formula, space group, case, functional, remark, net spin moment [Bohr magnetons per atom]
TiNi4P2, P42/mnm, -, DFT-r2SCAN, the magnetic order is undecided, 0.10
Mn2Pd5Ge, Pbam, -, DFT-r2SCAN, -, 0.00
ScMn2Si2, I4/mmm, on the lattice of ErMn2Si2, optB88-vdW+U, -, 0.69
FePd2Cu(100), I4/mmm, 5.8 Å film, HISS, "doubtful: the cells may be in different spin or electronic states, so their differences needn't come from the stated change", 1.01
GeO, P212121, -, DFT-HSE06, -, 0.00
Sn2GeSi, C2/c, -, DFT-r2SCAN, -, 0.00
HfTa4Re5, P4/mmm, -, DFT-r2SCAN, -, 0.00
CaY3Ag4, P4/mmm, -, DFT-r2SCAN, -, 0.00
Tl3USb2Se6, C2/m, -, r2SCAN+rVV10, -, 0.00
CuCoCr2Te6, P3m1, -, r2SCAN+rVV10, the magnetic order is undecided, 0.55
ramsdellite TiO2, Pnma, -, DFT-HSE06, -, 0.00
MnPd6Au12, R-3, -, DFT-r2SCAN, -, 0.00
Ti2O3, Ia-3, on the lattice of Mn2O3, DFT-r2SCAN, -, 0.39
Cs6MgTl6Sn6, R-3, -, DFT-r2SCAN, -, 0.00
Mg2GdPd, I4/mmm, -, DFT-HSE06, -, 0.00
Sc15Hf6Hg4Cd2B36, C2/m, -, DFT-r2SCAN, -, 0.00